First-principles data

formula  symmetry  functional  Sommerfeld coefficient [mJ/(mol K²)]
Ti4CN3  Pm-3m  PBEsol with the coupling to phonons  10.20